First-principles data

compound & symmetry & theory & unit cell volume (35 atoms) [Å³] & volume per atom [Å³] \\
\hline
K5Na2Mg7H8F13 & P-4m2 & DFT (r2SCAN) & 431.9 & 12.34 \\